Computed values

[r2SCAN+rVV10 with HSE06 band edges] R-3m RbYS2(10-14) on Amm2 BaTiO3(010): valence band offset Ev(RbYS2) − Ev(BaTiO3) = 2.06 eV, conduction band offset Ec(RbYS2) − Ec(BaTiO3) = 1.77 eV
[r2SCAN+rVV10] Rb2S3(010) (space group Cmc21), S termination above 2 S, from the bulk band edges: surface ionization potential = 4.73 eV
[DFT (r2SCAN)] LiMnSb (space group P4/nmm): calculated smallest direct band-gap energy Eg,dir = 1.40 eV, calculated band gap with SOC = 0.73 eV
[DFT (r2SCAN)] BaNi2Ge(11-20) (space group R-3m), 4.1 Å film: surface energy per unit area = 1.02 J m⁻²
[r2SCAN+U] rhombohedral FeF3 (space group R-3c), (01-12) surface, ending in half a plane of F over F and Fe, from the bulk band edges: surface ionization potential = 10.80 eV
[SevenNet-0 (machine-learned potential)] Hg2ZnSe2Te (space group I-4m2) (remark: without LO-TO splitting): top zone-centre optical mode = 169 cm-1
[DFT (r2SCAN)] La5Sc2Mg (space group I4mm): absorptive part ε2 of the interband dielectric function averaged from 800 to 2500 nm = 65
[DFT (r2SCAN)] Zr2Ru (space group Cmcm): reflectivity (450 nm) = 55 %, reflectivity (550 nm) = 58 %, reflectivity (633 nm) = 60 %, reflectivity (650 nm) = 60 %
[r2SCAN+rVV10] Al2B4As5P (space group Cm): excess enthalpy over a mechanical mixture of P3m1 AlB2As3 and P3m1 AlB2P3 = 12.78 meV atom⁻¹
[DD-RSH-CAM] β-Si3N4, Au_i center: free-to-bound emission linewidth at room temperature (hole capture in charge state 0) = 0.66 eV
[DFT (r2SCAN)] Zr3BiO (space group Cmcm): mass density = 8.77 g/cm3, energy above the convex hull of competing phases = 147 meV atom⁻¹, cohesive energy = 5.70 eV/atom, electronic density of states at the Fermi level N(EF) = 0.88 per eV per atom
[DFT (r2SCAN)] Mn2MoAl (space group P4/mmm): calculated band gap = 0.00 eV
[DFT (r2SCAN)] CuZnPu2O8 (space group Cmmm): conduction-band effective mass = 2.00 m_e
[DFT (r2SCAN)] Pd4Al3Si (space group R3): interband ε2 at 3 eV = 16, interband ε2 at 5 eV = 6.8
[HSE12s] PbMg2Cl6 (space group P-31m), +2.25% shear strain between [1-100] and [11-20]: calculated lowest direct bandgap = 5.282 eV, median of the optical transition energies = 10.39 eV
[DFT (r2SCAN)] VCrMnIr (space group F-43m): CIELAB lightness L* = 81, CIELAB a* = -1, color parameter b* = 1, C* = 1
[DFT-PBEsol] ScTlSnBr6 (space group P312), +1.5% uniaxial strain along [1-100], other dimensions held: mean clamped-ion dielectric constant = 4.624, orientationally averaged refractive index in the long-wavelength limit = 2.150
[r2SCAN with HSE06 band edges] Ba7Zr(BO3)6 (space group R-3), N_O center, site 18f at 0.04 0.15 0.38: ZPL energy for electron capture by the 0 charge state = 3.62 eV, lattice relaxation energy for electron capture by the 0 charge state = 1.23 eV, average vibrational quantum for electron capture by a centre of charge 0 = 74 meV, lower bound on the electron–phonon coupling strength (Huang–Rhys S) for electron capture at defect charge 0 = 16.6, peak photon energy emitted if electron capture by the 0 charge state is radiative = 2.39 eV
[optB88-vdW] K2LuGaO4 (space group P2/m): ΔHf = -2.58 eV/atom
[DFT (r2SCAN)] Sb3O4Cl (space group P2/c), neutral H_i center, 32-atom cell (remark: doubtful: a missing or small moment may come from starting with too little spin, or none): calculated maximum bandgap in the neighbourhood of the Fermi energy = 1.976 eV, calculated E_LUMO − E_HOMO = 0.000 eV
[DFT (r2SCAN)] ordered RuSb1.5As0.5 (space group Pm): Bader volume averaged over Ru sites = 17.7 Å³, Bader volume averaged over Sb sites = 22.3 Å³, Bader volume averaged over As sites = 19.7 Å³
[r2SCAN+rVV10 shifted to the HSE06 gap] Gd3UO4Br4 (space group Amm2): calculated absorption onset relative to the band gap = 0.18 eV, direct absorption edge (α = 10 μm⁻¹) = 2.46 eV, optical absorption coefficient for vertical transitions at a wavelength of 589 nm = 0.00 per μm, ideal solar conversion efficiency of a 0.5 micron thick PV cell without phonon-assisted absorption = 13.2 %
[r2SCAN+rVV10 with HSE06 band edges] P-4m2 InGaSb2(100) [zincblende (110)] on Fm-3m CaF2(110): valence band offset Ev(InGaSb2) − Ev(CaF2) = 6.19 eV, conduction band offset Ec(InGaSb2) − Ec(CaF2) = -3.19 eV
[DFT-PBEsol] TaCo2 (space group P-1): length of lattice vector a = 3.731 angstrom, b-axis length = 4.432 angstrom, length of lattice vector c = 5.106 angstrom, mass density = 13.38 g/cm3, average nearest-neighbor distance = 2.508 angstrom, mean separation ⟨d⟩ between cobalt and its 12 closest neighbors = 2.593 angstrom [measured: TaCo2 (α, MgZn2 type, P63/mmc): density 12.73 g/cm³ (X-ray density, X-ray diffraction)]